r²SCAN gives La7Se8 (space group #225) a ρ_ph(300 K) along the best-conducting direction (r2SCAN) of 41.19 μΩ·cm.
r²SCAN gives rocksalt scandium monoselenide (space group #225) a ρ_ph(300 K) along the best-conducting direction (r2SCAN) of 66.60 μΩ·cm, a ratio of the largest to the smallest principal resistivity calculated with r2SCAN of 1.00, a phonon contribution to the resistivity at 77 K (Ziman formula, r2SCAN meta-GGA) of 14.56 μΩ·cm, a phonon-limited temperature coefficient of resistivity α (r2SCAN, 300 K) of 0.342 % per K, an electron transport lifetime τ_tr at room temperature (Drude model, r2SCAN) of 2.0 fs and an intraband plasma energy at the r2SCAN level of 6.01 eV.
r²SCAN gives ordered W0.2Mo0.8 (space group #12) a ρ_ph(300 K) along the best-conducting direction (r2SCAN) of 5.59 μΩ·cm.
r²SCAN predicts that FeNiAl5 (space group Amm2) has a ρ_ph(300 K) along the best-conducting direction (r2SCAN) of 34.97 μΩ·cm.